Simulation summary

Calculations on zinc on the selenium site (Zn_Se) in hexagonal ZnSe with r2SCAN with HSE06 band edges yield an E_ZPL (hole capture, initial charge +1) of 1.25 eV, a lattice reorganization energy λ (h⁺ capture, initial q = +1) of 0.52 eV, a ⟨ħω⟩ (h⁺ capture, initial q = +1) of 17 meV, a lower-bound Huang-Rhys factor for capture of a hole by the defect with charge +1 of 30.4, a classical nonradiative hole-trapping barrier (defect charge +1 before capture) of 0.26 eV and a free-to-bound emission peak (radiative hole capture, initial q = +1) of 0.73 eV.
With r2SCAN, we obtain for Tl6TeO12 in R-3 (T/K = 600) a third-order anharmonic force in classically sampled thermal configurations as a percent of the harmonic force of 23, a % of heat-carrying phonon scattering from 4ph processes of 19 and a 100 × κC/(κP + κC) of 33.
Calculations on Ca3PdN in Pnma with r2SCAN yield a K0 of 59 GPa.
With HSE06, we obtain for CsTm2Cu3Se5 in Cmcm (remark: 4f levels left out) a calculated band gap of 2.15 eV.
With PBEsol, we obtain for gallium on the silicon site (Ga_Si) in Cu2SiO3 in Cmc21 (substitution level 1/6) a substitution energy E_sub of 3.23 eV.
With PBEsol, we obtain for Hf2PdSi2 in Immm a lowest optical phonon frequency at Γ (imaginary shown as negative) of 116.6 cm⁻¹.
With r2SCAN, we obtain for Cu5Si in P4/mmm an ε″ (interband, 0.5 eV) of 117, an ε″ (interband, 0.75 eV) of 59, an ε″ (interband, 1 eV) of 29, an ε″ (interband, 1.25 eV) of 23, an ε″ (interband, 1.5 eV) of 17 and an ε″ (interband, 2 eV) of 18.
With MACE-MPA-0+D3(BJ) (machine-learned potential), we obtain for Zn2CdS3 in Cmc21 a mean atomic volume of 21.2 Å³ per atom.